{"formula": "barium polonide (BaPo)", "sg": "No. 225", "xc": "self-consistent phonons (a learned potential corrected by r2SCAN+rVV10, on DFT's structure as the potential relaxed it when warm)", "vibrational contribution to the free energy at room temperature by SCPH with an interatomic potential corrected to the r2SCAN level [meV atom⁻¹]": -88.9, "equilibrium volume at room temperature (SCPH, r2SCAN-corrected MLIP) [Å³ per atom]": 46.26, "degree of anharmonicity σ at room temperature from SCPH, as relaxed with a machine-learning potential corrected to r²SCAN+rVV10": 0.24}
{"formula": "Ba1 Cd1 F1 P1", "sg": "No. 129", "xc": "self-consistent phonons (a learned potential corrected by r2SCAN, on DFT's structure as the potential relaxed it when warm)", "vibrational contribution to the free energy at room temperature by SCPH with an interatomic potential corrected to the r2SCAN level [meV atom⁻¹]": -30.0, "equilibrium volume at room temperature (SCPH, r2SCAN-corrected MLIP) [Å³ per atom]": 22.85, "SCPH anharmonicity parameter σ at room temperature with an interatomic potential corrected to the r2SCAN level": 0.27}